Computed values

GAM gives Ca2ZrSnPN3 in Pm a unit-cell volume of 131.9 Å³ and a number of formula units Z of 1.